Task: estimate the HISS result for LaPt₂PdSi₂ [P3̄m1].
Answer: calculated band gap 0.00 eV

Q: What does r2SCAN give for Hf₂Nb₂Ru [I4/mmm]?
A: The bulk modulus is 163 GPa.